* SrK₃F₅ (P2₁/c): DFT (r2SCAN) unit cell volume (Z = 8) 1297 Å³
* ZnCdTe₂ (Cm): Stillinger-Weber (force field) unit cell volume 496.8 Å³, number of formula units Z 4
* MoW₂Si₆ (C222): MACE-MPA-0 (machine-learned potential) unit cell volume 241.4 Å³, number of atoms in the cell 18
* Ti3MoC4 (R-3m): DFT (r2SCAN) unit cell volume (hexagonal axes, Z = 3) 243.7 Å³
* HgPb₃Te₄ (C2/m): PET-OMAD-S (machine-learned potential) unit cell volume (16 atoms) 507.6 Å³
* TiW₂NbO₈ (Cmmm): DFT (PBE) unit cell volume (24 atoms) 273.5 Å³
* Bi₂Au₇CdPd₈ (Cm): MACE-MPA-0 (machine-learned potential) unit cell volume (Z = 2) 643.7 Å³
* Pt₃NiFeY (P6̄m2): DFT (PBEsol) unit cell volume (6 atoms) 97.19 Å³, volume per atom 16.20 Å³
* GaAuZr (F4̄3m): SCAN+rVV10 unit cell volume (Z = 4) 239.8 Å³
* Sr2Si (P63/mmc): DFT (r2SCAN) unit cell volume (6 atoms) 190.0 Å³, volume per atom 31.67 Å³
* NiTiGeSi (Pm): MACE-MPA-0 (machine-learned potential) unit cell volume 114.7 Å³, number of formula units Z 2
* Ge₂BiSbSe₅ (Cm): PET-MAD-S 1.6 (machine-learned potential) unit cell volume 495.8 Å³, number of atoms in the cell 18
* CeInOSe2 (P4/nmm): DFT (r2SCAN) unit cell volume 220.0 Å³, number of atoms in the cell 10, volume per atom 22.00 Å³
* perovskite-type RbNbO3 (Amm2): DFT (PBEsol) unit cell volume (10 atoms) 134.4 Å³
* Ba3Sr3Ir3AlGa2 (Cm): DFT (PBEsol) unit cell volume 804.6 Å³, number of atoms in the cell 24, volume per atom 33.53 Å³
* HgCdBeTe₃ (P3m1): DFT (r2SCAN) unit cell volume (Z = 1) 186.4 Å³, volume per atom 31.07 Å³